Task: estimate the DFT-PBEsol result for PdFe6 [C2/m].
Answer: volume of the unit cell 164.9 Å³, number of formula units Z 2 and volume per atom 11.78 Å³

Task: estimate the DFT-PBEsol result for MnTiVO4 [Cm].
Answer: volume of the unit cell 142.8 Å³ and number of formula units Z 2

Task: estimate the MACE-MPA-0 (machine-learned potential) result for Pd<sub>5</sub>Mo [Cmmm, No. 65].
Answer: volume of the unit cell (Z = 2) 183.9 Å³

Q: What does hybrid DFT (HSE06) give for ZrTiC [R-3m, No. 166]?
A: The volume of the unit cell (hexagonal axes, 18 atoms) is 270.5 Å³.

Q: What does DFT-PBEsol give for In<sub>2</sub>Ag<sub>2</sub>SSe<sub>3</sub> [C2, No. 5]?
A: The volume of the unit cell is 421.4 Å³, the number of atoms in the cell is 16 and the volume per atom is 26.34 Å³.

Task: estimate the PET-OMat-S+D3(BJ) (machine-learned potential) result for SnTiS<sub>2</sub>Se<sub>2</sub> [P-3m1, No. 164].
Answer: volume of the unit cell (12 atoms) 263.7 Å³

Task: estimate the BLYP result for La3Sc [Imm2].
Answer: volume of the unit cell 288.7 Å³ and number of atoms in the cell 8

Task: estimate the DFT-PBEsol result for Re3Pt5 [Cmmm].
Answer: volume of the unit cell (16 atoms) 235.7 Å³

Q: What does r2SCAN+U give for In<sub>2</sub>Mn<sub>7</sub>O<sub>10</sub> [R3m, No. 160]?
A: The volume of the unit cell (hexagonal axes, Z = 3) is 773.5 Å³.

Q: What does hybrid DFT (HSE06) give for Al<sub>2</sub>In<sub>2</sub>PSb<sub>2</sub>As [Cmm2, No. 35]?
A: The volume of the unit cell is 445.9 Å³, the number of formula units Z is 2 and the volume per atom is 27.87 Å³.

Task: estimate the r2SCAN+rVV10 result for Zr<sub>3</sub>CsTe<sub>2</sub> [P4/nmm, No. 129].
Answer: volume of the unit cell 461.9 Å³, number of atoms in the cell 12 and volume per atom 38.49 Å³

Task: estimate the DFT-PBE result for AuK<sub>2</sub>Sb [Cmcm, No. 63].
Answer: volume of the unit cell 562.6 Å³, number of formula units Z 4 and volume per atom 35.16 Å³